formula	functional	remark	result
R32 Ni3Se2(10-11) on R3m BaTiO3(11-20)	r²SCAN+rVV10	this method failed a lab check: work of separation	W_sep 0.96 J/m2
zircon-type HfSiO4 (101)/cubic ZnSe (110) interface	r²SCAN+rVV10	-	W_sep 0.58 J/m2; shortest film–substrate distance 1.98 Å; interface dipole potential step ΔV -1.22 eV
cubic CaSe (100)/rhombohedral LaCuO2 (01-12) interface	r²SCAN+rVV10	-	W_sep 0.728 J/m2; shortest film–substrate distance 2.29 Å; interface dipole potential step ΔV 0.612 eV
hexagonal Ti (0001)/InSe (0001) (P-6m2) interface	r²SCAN+rVV10	this method failed a lab check: work of separation	W_sep 2.24 J/m2
hexagonal Ti5Si3 (10-10)/hexagonal AlN (10-10) interface	r²SCAN+rVV10	this method failed a lab check: work of separation	W_sep 2.80 J/m2
tetragonal TaO2 (110)/monoclinic Y2SiO5 (20-1) interface	r²SCAN+rVV10	this method failed a lab check: work of separation	W_sep 1.34 J/m2
hexagonal BeO (10-10)/orthorhombic TcP3 (100) interface	r²SCAN+rVV10	-	W_sep 0.616 J/m2; shortest film–substrate distance 1.85 Å; interface dipole potential step ΔV -0.930 eV
orthorhombic BaPd (010)/rock-salt LiF (100) interface	r²SCAN+rVV10	this method failed a lab check: work of separation	W_sep 0.271 J/m2
P63/mmc WS2(0001) on P-3m1 MgO2H2(0001)	r²SCAN+rVV10	-	W_sep 0.318 J/m2; shortest film–substrate distance 2.77 Å; interface dipole potential step ΔV 0.365 eV
P-3m1 Mg3Sb2(0001) on Fm-3m PoO2(111)	r²SCAN+rVV10	-	W_sep 1.43 J/m2; shortest film–substrate distance 1.91 Å; interface dipole potential step ΔV -2.07 eV
trigonal HfS2 (0001)/trigonal HfSe2 (0001) interface	r²SCAN+rVV10	-	W_sep 0.304 J/m2; shortest film–substrate distance 3.74 Å; interface dipole potential step ΔV -0.0107 eV
tetragonal NbTe4 (100)/monoclinic Pd5B2 (201) interface	r²SCAN+rVV10	-	W_sep 1.57 J/m2; shortest film–substrate distance 2.57 Å; work function of NbTe4 minus that of Pd5B2 0.19 eV
rhombohedral LiNbO3 (11-20)/rhombohedral LiTaO3 (11-20) interface	r²SCAN+rVV10	-	W_sep 3.11 J/m2; shortest film–substrate distance 2.01 Å; interface dipole potential step ΔV -0.0248 eV
rock-salt TmN (100)/trigonal SiO2 (01-11) interface	r²SCAN+rVV10	-	W_sep 1.69 J/m2; shortest film–substrate distance 1.71 Å; interface dipole potential step ΔV -1.67 eV
P21/m Ta2Se3(10-1) on Fm-3m MgS(100)	r²SCAN+rVV10	this method failed a lab check: work of separation	W_sep 0.322 J/m2
hexagonal Ti (10-10)/hexagonal Mg (10-11) interface	r²SCAN+rVV10	-	W_sep 2.56 J/m2; shortest film–substrate distance 2.84 Å; work function of Ti minus that of Mg 0.21 eV
P63/mmc Mg(0001) on P63/mmc CuScO2(10-10)	r²SCAN+rVV10	this method failed a lab check: work of separation	W_sep 0.858 J/m2
SiO2 (001) (P4_12_12)/monoclinic HfZrO4 (001) [ferroelectric hafnia (100)] interface	r²SCAN+rVV10	-	W_sep 3.19 J/m2; shortest film–substrate distance 1.64 Å; interface dipole potential step ΔV 1.36 eV
monoclinic La2Si2O7 (011)/tetragonal BaTiO3 (110) interface	r²SCAN+rVV10	-	W_sep 1.13 J/m2; shortest film–substrate distance 2.10 Å; interface dipole potential step ΔV -0.71 eV
rhombohedral InSe (0001)/orthorhombic La3TaO7 (110) interface	r²SCAN+rVV10	-	W_sep 0.29 J/m2; shortest film–substrate distance 2.97 Å; interface dipole potential step ΔV 0.26 eV
orthorhombic Ag3Sn (100)/tetragonal InGaAs2 (100) [zincblende (110)] interface	r²SCAN+rVV10	this method failed a lab check: work of separation	W_sep 0.96 J/m2
cubic LaB6 (111)/orthorhombic PtGe2 (010) interface	r²SCAN+rVV10	-	W_sep 1.43 J/m2; shortest film–substrate distance 2.05 Å; work function of LaB6 minus that of PtGe2 -0.83 eV
bcc Na (110)/tetragonal Nb3Si (110) interface	r²SCAN+rVV10	-	W_sep 1.40 J/m2; shortest film–substrate distance 3.16 Å; work function of Na minus that of Nb3Si -1.54 eV
cubic Ir (111)/rhombohedral LaAlO3 (0001) interface, fit 3	r²SCAN+rVV10	this method failed a lab check: work of separation	W_sep 0.997 J/m2